Computed values

Within r2SCAN+U, InCr2VO6 (R3) is found to have a √⟨u²⟩ per Cartesian component for In at 0 K of 0.032 Å, a √⟨u²⟩ per Cartesian component for Cr at 0 K of 0.035 Å, a √⟨u²⟩ per Cartesian component for V at 0 K of 0.037 Å and a √⟨u²⟩ per Cartesian component for O at 0 K of 0.052 Å.

CdNaKO$_{2}$ (C2/c, monoclinic) was studied in r2SCAN, where its √⟨u²⟩ per Cartesian component for K at 0 K equals 0.068 Å, its √⟨u²⟩ per Cartesian component for Na at 0 K equals 0.064 Å, its √⟨u²⟩ per Cartesian component for Cd at 0 K equals 0.042 Å and its √⟨u²⟩ per Cartesian component for O at 0 K equals 0.067 Å.